At the DFT-r2SCAN level, CsLaCdSe₃ (space group Cmcm) shows a volume of the conventional unit cell (Z = 4) of 830.1 Å³ and a volume per atom of 34.59 Å³.

According to r²SCAN+rVV10, MoNSeO₇ (space group P-1) has a volume of the conventional unit cell (Z = 4) of 556.4 Å³.

At the DFT-r2SCAN level, LiCa2CuSeS2 (space group R3m) shows a volume of the conventional unit cell (hexagonal axes) of 418.5 Å³, a number of formula units Z of 3 and a volume per atom of 19.93 Å³.

According to r²SCAN+rVV10, NiAu₄In (space group P4/mmm) has a volume of the conventional unit cell of 100.3 Å³ and a number of atoms in the cell of 6.

At the DFT-PBE level, Na₃Ca₂Ir₃O₁₂ (space group P-62m) shows a volume of the conventional unit cell of 253.6 Å³ and a number of atoms in the cell of 20.

At the DFT-HSE06 level, Heusler NbNi2Ga (space group Fm-3m) shows a volume of the conventional unit cell of 208.4 Å³, a number of formula units Z of 4 and a volume per atom of 13.02 Å³.

At the DFT-r2SCAN level, MgRh2Ge2 (space group P-3m1) shows a volume of the conventional unit cell of 80.25 Å³, a number of formula units Z of 1 and a volume per atom of 16.05 Å³.

According to DFT-r2SCAN, BaLa2Ru2Ge2O (space group P4/nmm) has a volume of the conventional unit cell (Z = 2) of 357.9 Å³.

At the DFT-PBE level, Cd3Mg2Se4Te (space group Cm) shows a volume of the conventional unit cell (20 atoms) of 597.9 Å³.

At the SG4 level, Ni3In2Sn (space group P6/mmm) shows a volume of the conventional unit cell of 100.5 Å³, a number of atoms in the cell of 6 and a volume per atom of 16.75 Å³.

At the r²SCAN+D3(BJ) level, L21 AuAgZn₂ shows a volume of the conventional unit cell of 244.7 Å³ and a number of atoms in the cell of 16.

According to SOGGA, PdNiSn (space group P4/nmm) has a volume of the conventional unit cell (Z = 2) of 92.74 Å³ and a volume per atom of 15.46 Å³.

At the SevenNet-l3i5 (machine-learned potential) level, FePdPt₂ (space group P4/mmm) shows a volume of the conventional unit cell of 59.18 Å³ and a number of atoms in the cell of 4.

According to r²SCAN+rVV10, C8H14ClN3O4S (space group P21) has a volume of the conventional unit cell (Z = 2) of 583.4 Å³.

According to DFT-PBE, MgCd₃Zn₄O₈ (space group P3m1) has a volume of the conventional unit cell of 224.2 Å³ and a number of atoms in the cell of 16.

At the DFT-r2SCAN level, xenotime-type lutetium arsenate shows a volume of the conventional unit cell (24 atoms) of 304.5 Å³.